First-principles data

compound  symmetry  method  result
KAsF4  C2  r²SCAN  conventional cell volume 201.5 Å³; number of formula units Z 2
CaPo  No. 225  HSE  volume of the conventional unit cell 279.6 Å³; number of formula units Z 4
SnTlI3  No. 74  r²SCAN  unit cell volume (20 atoms) 886.2 Å³
InGa3S6  C2/m  r²SCAN+rVV10  unit cell volume (40 atoms) 862.0 Å³
HfNaON  No. 160  r²SCAN+rVV10  unit cell volume (hexagonal axes) 148.8 Å³; number of formula units Z 3
Be3Co5GeSi  No. 160  r²SCAN  conventional cell volume (hexagonal axes) 569.4 Å³; number of atoms in the cell 60; volume per atom 9.490 Å³
Hg5MgS3Te3  No. 156  GGA-PBEsol  volume of the conventional unit cell 355.3 Å³; number of formula units Z 1
FeV5C2  No. 31  GGA-PBEsol  conventional cell volume 164.9 Å³; number of formula units Z 2
Al6TbLa2  No. 12  r²SCAN  volume of the conventional unit cell 418.5 Å³; number of formula units Z 2; volume per atom 23.25 Å³
Nb2TaSe5  No. 194  r²SCAN+rVV10  volume of the unit cell 337.9 Å³; number of atoms in the cell 16
Ga3BN3P  P3m1  HSE  unit cell volume 92.50 Å³; number of atoms in the cell 8
Ge2ZrTiO6  No. 225  BLYP  conventional cell volume 532.4 Å³; number of formula units Z 4
TaTi3Si4  No. 47  TPSS  unit cell volume (Z = 1) 116.7 Å³
CuYSi  No. 194  HSE  conventional cell volume (6 atoms) 111.9 Å³
SnPbSr4Ba2O2  No. 115  LDA  unit cell volume (Z = 1) 275.1 Å³
Sn5Mg  No. 187  r²SCAN  cell volume V 156.9 Å³; number of formula units Z 1
Al2Ga3As4Sb  No. 160  PET-MAD-S 1.6 (machine-learned potential)  unit cell volume (hexagonal axes) 723.6 Å³; number of formula units Z 3; volume per atom 24.12 Å³
BiSb3P4Te4  P1  rVV10  unit cell volume 388.2 Å³; number of formula units Z 1; volume per atom 32.35 Å³
Ni3PtO5  Pm  r²SCAN+U  unit cell volume 702.0 Å³; number of formula units Z 8
V2O5  No. 62  r²SCAN  unit-cell volume 355.8 Å³; number of atoms in the cell 28
ordered CdSe0.25S0.75  No. 215  PET-OMat-S (machine-learned potential)  cell volume (8 atoms) 216.4 Å³; volume per atom 27.05 Å³
Mn2RuBr7  C2/m  r²SCAN  unit-cell volume (Z = 4) 1142 Å³; volume per atom 28.56 Å³
RhY6O12  No. 148  r²SCAN  unit cell volume (hexagonal axes) 765.5 Å³; number of atoms in the cell 57
InGeAs  Imm2  r²SCAN+rVV10  unit cell volume 315.7 Å³; number of atoms in the cell 12